{"compound": "pyrite-type RhSe2", "space_group": "Pa-3", "method": "HSE06+D3", "total magnetic moment per formula unit [μB]": 0.86}
{"compound": "Bi2SnAgRb", "space_group": "P2", "method": "r2SCAN", "total magnetic moment per formula unit [μB]": 0.00}
{"compound": "AgFeSr2O6", "space_group": "R-3", "method": "r²SCAN+SOC", "remark": "another spin order may be lower", "total magnetic moment per formula unit [μB]": 3.68}
{"compound": "NpPd2Ge2", "space_group": "I4/mmm", "method": "r2SCAN", "remark": "other calculations of this phase find no net moment", "total magnetic moment per formula unit [μB]": 4.03}
{"compound": "Be4P2Te", "space_group": "P3m1", "method": "r²SCAN+rVV10", "total magnetic moment per formula unit [μB]": 0.00}
{"compound": "AuNa2RbS2", "space_group": "C2/c", "method": "HSE06", "total magnetic moment per formula unit [μB]": 0.00}
{"compound": "SnLa31O32Se8S16", "space_group": "Cm", "method": "r2SCAN", "total magnetic moment per formula unit [μB]": 0.00}
{"compound": "FeNbS4", "space_group": "P-6m2", "method": "PBE+D3(BJ)", "remark": "another spin order may be lower", "total magnetic moment per formula unit [μB]": 1.45}
{"compound": "Re4MgSc5", "space_group": "P4/mmm", "method": "PBEsol", "total magnetic moment per formula unit [μB]": 0.00}
{"compound": "fluorite-type Al2Cu", "space_group": "Fm-3m", "method": "PBEsol", "total magnetic moment per formula unit [μB]": 0.00}
{"compound": "Np2SrBaO6", "space_group": "Cmmm", "method": "r2SCAN", "total magnetic moment per formula unit [μB]": 0.00}
{"compound": "Sn2RbF5", "space_group": "P21/m", "method": "r²SCAN+rVV10", "total magnetic moment per formula unit [μB]": 0.00}
{"compound": "TiNb3Al2C2", "space_group": "P3m1", "method": "r2SCAN", "total magnetic moment per formula unit [μB]": 0.00}
{"compound": "Mg2CrN3", "space_group": "C2/c", "method": "SOGGA", "remark": "another spin order may be lower", "total magnetic moment per formula unit [μB]": 1.00}
{"compound": "Hf9Se", "space_group": "P-6m2", "method": "r2SCAN", "total magnetic moment per formula unit [μB]": 0.00}
{"compound": "Ti2ScBaO6", "space_group": "P4/mmm", "method": "TASK", "remark": "another spin order may be lower", "total magnetic moment per formula unit [μB]": 0.80}
{"compound": "Co3Pt2", "space_group": "R-3m", "method": "r2SCAN", "remark": "another spin order may be lower", "total magnetic moment per formula unit [μB]": 6.34}
{"compound": "Mn2Pt", "space_group": "Immm", "method": "PBE", "remark": "not the ground state", "total magnetic moment per formula unit [μB]": 7.83}
{"compound": "RaLa2Y2Sc2HfO12", "space_group": "P1", "method": "r2SCAN", "total magnetic moment per formula unit [μB]": 0.00}
{"compound": "BiPdBa", "space_group": "Pnma", "method": "r2SCAN", "total magnetic moment per formula unit [μB]": 0.00}
{"compound": "AuSb", "space_group": "Pmma", "method": "r²SCAN+rVV10", "total magnetic moment per formula unit [μB]": 0.00}
{"compound": "Pt3Ni2Mn", "space_group": "Cmmm", "method": "r2SCAN", "total magnetic moment per formula unit [μB]": 6.67}
{"compound": "Ga3Mn4Mg", "space_group": "R-3m", "method": "r2SCAN", "remark": "another spin order may be lower", "total magnetic moment per formula unit [μB]": 14.33}
{"compound": "Mn2ScLaO6", "space_group": "P-3m1", "method": "PW91", "remark": "another spin order may be lower", "total magnetic moment per formula unit [μB]": 8.0}